{"formula": "SrSnWO6", "sg": "P-31c", "xc": "r2SCAN meta-GGA", "mean Bader atomic volume of strontium [Å³]": 17.9, "mean Bader atomic volume of tin [Å³]": 10.0, "mean Bader atomic volume of tungsten [Å³]": 8.7, "mean Bader atomic volume of oxygen [Å³]": 15.6}
{"formula": "monoclinic Nb2Se (001)/ferroelectric orthorhombic HfO2 (110)", "xc": "r²SCAN+rVV10 with HSE06 band edges", "remark": "this method failed a lab check: a barrier's change between two metals on one substrate", "φBn [eV]": 2.11, "φBp [eV]": 3.93}
{"formula": "MgTiPt4Zn2", "sg": "P4/mmm", "xc": "r2SCAN meta-GGA", "reflectance (λ = 450 nm) [%]": 54, "reflectance (λ = 550 nm) [%]": 49, "reflectance (λ = 633 nm) [%]": 51, "reflectance (λ = 650 nm) [%]": 51}
{"formula": "Sc2Hf2CoIrCu2", "sg": "P-4m2", "case": "(100) biaxial strain, ε = +1.5%", "xc": "r2SCAN meta-GGA", "calculated energy band gap [eV]": 0.0}
{"formula": "Mg2MnO4", "sg": "Cmmm", "xc": "r²SCAN+U", "magnesium phonon band centre [cm⁻¹]": 334, "manganese phonon band centre [cm⁻¹]": 357, "oxygen phonon band centre [cm⁻¹]": 481}
{"formula": "stannic oxide", "case": "vacancy-assisted diffusion of substitutional titanium on tin sites, rutile, charge state -4", "xc": "RPA+ on HSE06's orbitals", "remark": "r2SCAN's value in the smaller cell, where this and the later corrections are taken, differs from the larger cell's by 0.29 eV; this method missed its lab check", "migration energy Em parallel to [0 0 1] [eV]": 3.31}
{"formula": "Rb2CeZn3F12", "sg": "R-3m", "xc": "r²SCAN shifted to the HSE06 gap", "calculated absorption edge offset above Eg [eV]": 0.96, "direct absorption onset at α = 10 μm⁻¹ [eV]": 3.55, "direct optical absorption coefficient α at λ = 589 nm [per μm]": 0.00, "ideal solar cell efficiency for a 0.5 μm thick absorber with direct absorption only [%]": 3.2}
{"formula": "tetragonal TiAl3 (112)/hexagonal NbB2 (11-20) stack", "xc": "r²SCAN+rVV10", "W_sep [J/m2]": 3.51, "minimum atom–atom distance between film and substrate [Å]": 2.23, "contact potential across the interface [eV]": -0.519}
{"formula": "IrPtGe6S2", "sg": "P-1", "xc": "r2SCAN meta-GGA", "C11 [GPa]": 180, "C12 [GPa]": 84.4, "C13 [GPa]": 42.7, "C22 [GPa]": 166, "C23 [GPa]": 64.6, "C33 [GPa]": 204}
{"formula": "Cs2Bi2SnS6", "sg": "C2/m", "xc": "HSE06 hybrid DFT", "calculated minimum vertical gap between the valence and conduction bands [eV]": 2.23, "calculated fundamental gap including spin–orbit effects [eV]": 1.72, "calculated minimum direct band gap with spin-orbit coupling [eV]": 1.75}
{"formula": "CaSiSeO6", "sg": "P312", "xc": "HSE06 hybrid DFT", "calculated energy band gap [eV]": 5.4}
{"formula": "As2Te2S", "sg": "R-3m", "xc": "r²SCAN+rVV10", "calculated density [g/cm³]": 5.66, "E_compound − E_competing phases [meV atom⁻¹]": 31, "energy of cohesion [eV/atom]": 2.88}
{"formula": "NbV4Ni4P4", "sg": "I4/m", "xc": "r2SCAN meta-GGA", "compression modulus [GPa]": 211}
{"formula": "As4Te3", "sg": "R-3m", "case": "at 1.5 GPa", "xc": "DFT-LDA", "lowest optical phonon frequency at Γ (imaginary shown as negative) [cm⁻¹]": 57.64}
{"formula": "La2GaN3", "sg": "C2/c", "xc": "r2SCAN meta-GGA", "convex hull distance ΔE_hull [meV atom⁻¹]": 0.0, "energy of cohesion [eV/atom]": 5.44, "calculated density [g/cm³]": 6.92, "expt.": "La2GaN3 (phase not stated): density = 6.97 g/cm³ (167 K, calculated from X-ray cell)"}
{"formula": "TaMoW2", "sg": "Fm-3m", "xc": "HISS", "lowest optical phonon frequency at Γ (imaginary shown as negative) [cm⁻¹]": 179.7}
{"formula": "NbTiC2", "sg": "P4/mmm", "case": "at the lattice parameters of ZrTiC2", "xc": "r²SCAN+D3(BJ)-ATM", "calculated energy band gap [eV]": 0.0}
{"formula": "Ge2SiAs3", "sg": "P-3m1", "xc": "PBEsol with the coupling to phonons", "linear specific heat coefficient [mJ/(mol K²)]": 8.43}
{"formula": "RbTaF3", "sg": "Pm-3m", "case": "-2.25% (001) biaxial strain, out-of-plane dimension fixed", "xc": "r2SCAN meta-GGA", "calculated energy band gap [eV]": 0.0}
{"formula": "ZrCd3", "sg": "Pm-3m", "xc": "r2SCAN meta-GGA", "volume scaling exponent of the magnetic moment": 2.84}
{"formula": "Ga2TeSe2", "sg": "I4_1md", "case": "calculated at 600 K", "xc": "r²SCAN+rVV10", "lattice heat conductivity [W/m·K]": 1.5, "isotopically pure lattice thermal conductivity [W/m·K]": 1.5, "κL at 100 nm grain size [W/m·K]": 0.91, "lattice thermal diffusivity αL [mm²/s]": 1.0, "isochoric heat capacity per unit volume [MJ/(m³ K)]": 1.44, "heat-capacity-weighted anharmonic linewidth-to-frequency ratio in percent": 2.8}
{"formula": "MgPd5Zn4", "sg": "P4/mmm", "xc": "r2SCAN meta-GGA", "reflectance (λ = 450 nm) [%]": 49, "reflectance (λ = 550 nm) [%]": 56, "reflectance (λ = 633 nm) [%]": 64, "reflectance (λ = 650 nm) [%]": 65}
{"formula": "AuGaSTe", "sg": "Cc", "xc": "EV93", "hole effective mass (harmonic mean over directions) [m0]": 0.672}
{"formula": "ScTiN", "sg": "Pnma", "xc": "r2SCAN meta-GGA", "atomic volume [A^3/atom]": 14}